r2SCAN predicts that Hf2CrRh (P4/mmm) has a total spin moment per formula unit of 1.06 μB. r2SCAN gives MgSeO4 (Cmcm) a total spin moment per formula unit of 0.00 μB. r2SCAN predicts that ThWB4 (Cmmm) has a total spin moment per formula unit of 0.00 μB. r2SCAN predicts that TbRh2Ge2 (I4/mmm) (remark: 4f moments left out) has a total spin moment per formula unit of 0.00 μB.